First-principles data

According to r2SCAN meta-GGA, Y4MgCu3 intermetallic (Pmmm) has a nearest-neighbour Y–Cu distance of 2.93 angstrom and a nearest-neighbour Y–Mg distance of 3.08 angstrom.
According to r2SCAN meta-GGA, Ca2AgF6 (calcium silver fluoride) (P-1) has an effective density of states in the valence band at room temperature of 1.4e+20 cm^-3, a VB1–VB2 splitting in the spin channel of the VBM of 0.35 eV and an energy offset to the valence-band maximum of the other spin channel of 0.06 eV.
At the PBEsol+D3 level, LiNbO3-type ZnGeO3 shows an E_onset (α = 10 μm⁻¹) of 3.659 eV, a reflectance at 589 nm of 15.54 %, an index of refraction at 589 nm of 2.301, an extinction coefficient at 589 nm of 0.018, an index of refraction at 193 nm of 2.277 and an extinction coefficient at 193 nm of 0.715.
At the HSE06 with spin–orbit coupling level, GaAs0.6875Sb0.3125/AlAs0.6875Sb0.3125 on GaAs(001) shows a conduction band offset of AlAs0.6875Sb0.3125 with respect to GaAs0.6875Sb0.3125 of -0.0519 eV, a valence band offset of GaAs0.6875Sb0.3125 with respect to AlAs0.6875Sb0.3125 of 0.432 eV, a theoretical band gap of GaAs0.6875Sb0.3125 of 0.909 eV and a theoretical band gap of AlAs0.6875Sb0.3125 of 1.29 eV.